formula; symmetry; theory; remark; result; measured
Mn₂Ni₃Si₃; P2₁/m; DFT-r2SCAN; -; "maximum atomic magnetic moment μ_max 3.46 Bohr magnetons; magnetic polarization J 0.74 T; magnitude of the spin polarization at the Fermi level 13 %; magnetic energy difference ΔE = E_other − EFM (lowest-energy other order) 13 meV per magnetic atom"; -
Mn₂Pd; I4/mmm; r2SCAN+rVV10; -; "maximum atomic magnetic moment μ_max 3.93 Bohr magnetons; magnetic polarization J 0.00 T; magnitude of the spin polarization at the Fermi level 0.00 %; magnetic energy difference ΔE = E_other − EFM (lowest-energy other order) -281.6 meV per magnetic atom"; -
FeRh₂Pd; P4/mmm; DFT-r2SCAN; -; "maximum atomic magnetic moment μ_max 3.42 Bohr magnetons; magnetic polarization J 0.95 T; magnitude of the spin polarization at the Fermi level 14 %; magnetic energy difference ΔE = E_other − EFM (lowest-energy other order) 73.5 meV per magnetic atom"; -
Li4CuNi3(PO4)4; Pm; r2SCAN+U; -; "maximum atomic magnetic moment μ_max 1.72 Bohr magnetons; magnetic polarization J 0.04 T; magnetic energy difference ΔE = E_other − EFM (lowest-energy other order) -8 meV per magnetic atom"; -
ZnW₂O₆; Pmn2₁; r2SCAN+U; -; "maximum atomic magnetic moment μ_max 0.41 Bohr magnetons; magnetic polarization J 0.00 T; magnetic energy difference ΔE = E_other − EFM (lowest-energy other order) -35 meV per magnetic atom"; -
MnZrN₂; P3m1; DFT-r2SCAN; -; "maximum atomic magnetic moment μ_max 3.60 Bohr magnetons; magnetic polarization J 0.00 T; magnetic energy difference ΔE = E_other − EFM (lowest-energy other order) -330 meV per magnetic atom"; -
Rb₂NaCrF₆; Fm-3m; r2SCAN+U; the magnetic order is undecided; "maximum atomic magnetic moment μ_max 2.41 Bohr magnetons; magnetic polarization J 0.24 T; magnetic energy difference ΔE = E_other − EFM (lowest-energy other order) -0.2 meV per magnetic atom"; -
Sc₃O; P-3m1; DFT-r2SCAN; the magnetic order is undecided; "maximum atomic magnetic moment μ_max 0.40 Bohr magnetons; magnetic polarization J 0.00 T; magnitude of the spin polarization at the Fermi level 0.00 %; magnetic energy difference ΔE = E_other − EFM (lowest-energy other order) -4 meV per magnetic atom"; -
Ba₄SrFeTa₂O₁₂; C2/m; r2SCAN+U; -; "maximum atomic magnetic moment μ_max 3.38 Bohr magnetons; magnetic polarization J 0.00 T; magnetic energy difference ΔE = E_other − EFM (lowest-energy other order) -3 meV per magnetic atom"; -
HoCu₂O₄; C2/c; DFT-HSE06; 4f moments left out; "maximum atomic magnetic moment μ_max 0.71 Bohr magnetons; magnetic polarization J 0.00 T; magnetic energy difference ΔE = E_other − EFM (lowest-energy other order) -2 meV per magnetic atom"; -
LaSn; Cmcm; DFT-r2SCAN; the magnetic order is undecided; "maximum atomic magnetic moment μ_max 0.04 Bohr magnetons; magnetic polarization J 0.02 T; magnitude of the spin polarization at the Fermi level 9 %"; -
MgNi; P4/nmm; DFT-r2SCAN; the magnetic order is undecided; "maximum atomic magnetic moment μ_max 0.55 Bohr magnetons; magnetic polarization J 0.00 T; magnitude of the spin polarization at the Fermi level 0.00 %; magnetic energy difference ΔE = E_other − EFM (lowest-energy other order) -3.9 meV per magnetic atom"; -
Mg₂TiVN₄; R-3m; DFT-r2SCAN; the magnetic order is undecided; "maximum atomic magnetic moment μ_max 0.87 Bohr magnetons; magnetic polarization J 0.00 T; magnitude of the spin polarization at the Fermi level 0.00 %; magnetic energy difference ΔE = E_other − EFM (lowest-energy other order) -1 meV per magnetic atom"; -
Ag₆MgMo₁₀O₃₃; P1; r2SCAN+U; -; "maximum atomic magnetic moment μ_max 0.42 Bohr magnetons; magnetic polarization J 0.00 T; magnetic energy difference ΔE = E_other − EFM (lowest-energy other order) -1 meV per magnetic atom"; -
LuNi₅; P6/mmm; DFT-r2SCAN; -; "maximum atomic magnetic moment μ_max 0.52 Bohr magnetons; magnetic polarization J 0.30 T; magnitude of the spin polarization at the Fermi level 52 %; magnetic energy difference ΔE = E_other − EFM (lowest-energy other order) 26 meV per magnetic atom"; -
K3LiMgTi4Te9; P3m1; DFT-r2SCAN; -; "maximum atomic magnetic moment μ_max 0.94 Bohr magnetons; magnetic polarization J 0.00 T; magnetic energy difference ΔE = E_other − EFM (lowest-energy other order) -11 meV per magnetic atom"; -
Ca₂RuTcO₆; P2₁/c; DFT-r2SCAN; -; "maximum atomic magnetic moment μ_max 1.49 Bohr magnetons; magnetic polarization J 0.00 T; magnetic energy difference ΔE = E_other − EFM (lowest-energy other order) -89 meV per magnetic atom"; -
ZnFe3(P2O7)2; P21/c; r2SCAN+U; the magnetic order is undecided; "maximum atomic magnetic moment μ_max 3.44 Bohr magnetons; magnetic polarization J 0.20 T; magnetic energy difference ΔE = E_other − EFM (lowest-energy other order) -3 meV per magnetic atom"; -
Mg₂Nb₂VO₈; C2/c; r2SCAN+U; -; "maximum atomic magnetic moment μ_max 2.16 Bohr magnetons; magnetic polarization J 0.00 T; magnetic energy difference ΔE = E_other − EFM (lowest-energy other order) -44 meV per magnetic atom"; -
Ni₇B; Cmcm; DFT-r2SCAN; the magnetic order is undecided; "maximum atomic magnetic moment μ_max 0.80 Bohr magnetons; magnetic polarization J 0.00 T; magnitude of the spin polarization at the Fermi level 0.00 %; magnetic energy difference ΔE = E_other − EFM (lowest-energy other order) -2 meV per magnetic atom"; -
Fe3Ni12Zn; P4/mmm; DFT-r2SCAN; -; "maximum atomic magnetic moment μ_max 3.17 Bohr magnetons; magnetic polarization J 1.144 T; magnitude of the spin polarization at the Fermi level 40 %; magnetic energy difference ΔE = E_other − EFM (lowest-energy other order) 11 meV per magnetic atom"; -
HgMnS₂; Pna2₁; DFT-r2SCAN; -; "maximum atomic magnetic moment μ_max 4.12 Bohr magnetons; magnetic polarization J 0.00 T; magnetic energy difference ΔE = E_other − EFM (lowest-energy other order) -103 meV per magnetic atom"; -
V₃(PO₄)₂; C2/m; DFT-r2SCAN; -; "maximum atomic magnetic moment μ_max 2.14 Bohr magnetons; magnetic polarization J 0.00 T; magnetic energy difference ΔE = E_other − EFM (lowest-energy other order) -325 meV per magnetic atom"; -
CsNiO2; C2/m; DFT-r2SCAN; the magnetic order is undecided; "maximum atomic magnetic moment μ_max 0.67 Bohr magnetons; magnetic polarization J 0.00 T; magnetic energy difference ΔE = E_other − EFM (lowest-energy other order) -1 meV per magnetic atom"; -
Na₄Eu(CN₂)₃; Im-3m; DFT-r2SCAN; the magnetic order is undecided; "maximum atomic magnetic moment μ_max 6.63 Bohr magnetons; magnetic polarization J 0.41 T; magnetic energy difference ΔE = E_other − EFM (lowest-energy other order) 0.0 meV per magnetic atom"; -
hcp Sc; P63/mmc; r2SCAN+rVV10; -; "maximum atomic magnetic moment μ_max 0.45 Bohr magnetons; magnetic polarization J 0.32 T; magnitude of the spin polarization at the Fermi level 16 %; magnetic energy difference ΔE = E_other − EFM (lowest-energy other order) 13 meV per magnetic atom"; -
Ti₁₆O₃₁; Amm2; r2SCAN+U; -; "maximum atomic magnetic moment μ_max 0.33 Bohr magnetons; magnetic polarization J 0.00 T; magnetic energy difference ΔE = E_other − EFM (lowest-energy other order) -1 meV per magnetic atom"; -
Ti₂NbAl; Pm; DFT-r2SCAN; -; "maximum atomic magnetic moment μ_max 0.63 Bohr magnetons; magnetic polarization J 0.00 T; magnitude of the spin polarization at the Fermi level 0.00 %; magnetic energy difference ΔE = E_other − EFM (lowest-energy other order) -9 meV per magnetic atom"; -
ScSe; P-6m2; DFT-r2SCAN; -; "maximum atomic magnetic moment μ_max 0.46 Bohr magnetons; magnetic polarization J 0.25 T; magnitude of the spin polarization at the Fermi level 18 %; magnetic energy difference ΔE = E_other − EFM (lowest-energy other order) 41.6 meV per magnetic atom"; -
CaFe2As2; I4/mmm; DFT-r2SCAN; -; "maximum atomic magnetic moment μ_max 2.80 Bohr magnetons; magnetic polarization J 0.00 T; magnitude of the spin polarization at the Fermi level 0.00 %; magnetic energy difference ΔE = E_other − EFM (lowest-energy other order) -141 meV per magnetic atom"; ordered moment = 0.8 μB (for Fe)
Sc₇CrO₁₂; C2/c; DFT-HSE06; the magnetic order is undecided; "maximum atomic magnetic moment μ_max 2.50 Bohr magnetons; magnetic polarization J 0.15 T; magnetic energy difference ΔE = E_other − EFM (lowest-energy other order) 0.0 meV per magnetic atom"; -
Sr₂₃PdSn₄O₃₂; Cmmm; r2SCANh; the magnetic order is undecided; "maximum atomic magnetic moment μ_max 1.30 Bohr magnetons; magnetic polarization J 0.02 T"; -